Computed values

Calculations on Sr3Pd4As4 (Immm, orthorhombic) with phonons alone in r2SCAN, at 300 K yield an electronic mean free path ℓ at T = 300 K from r²SCAN, with any spin–orbit coupling correction included of 2.7 nm and a ρph(300 K) of 84.21 micro-ohm cm.
With the Boltzmann equation for a metal (on r2SCAN's electron-phonon coupling, with PBEsol's spin-orbit correction), we obtain for TaVC (P3m1, trigonal) an electronic mean free path ℓ at T = 300 K from r²SCAN, with any spin–orbit coupling correction included of 11.1 nm, an intrinsic (phonon-limited) resistivity ρe-ph at T = 300 K (r²SCAN plus SOC correction, if any) of 27.99 micro-ohm cm, a ρ(300 K) for 8 nm × 8 nm wire (r2SCAN, SOC-corrected where applicable) of 52.8 micro-ohm cm, a Drude transport lifetime τtr at T = 300 K of 25.4 fs, a r2SCAN electrical resistivity anisotropy ratio (max/min, including any SOC correction) of 1.25 and an electrical resistivity due to phonon scattering at 300 K in the direction of highest conductivity (r²SCAN plus any spin-orbit coupling correction) of 24.27 micro-ohm cm.